ZrTiNb4 (P2/m); r²SCAN; shear modulus of elasticity 34.2 GPa; elastic modulus 94.8 GPa; Poisson ratio (ν) 0.38; ρ<sub>calc</sub> 7.57 g/cc; bulk modulus B 137 GPa; universal elastic anisotropy index 0.82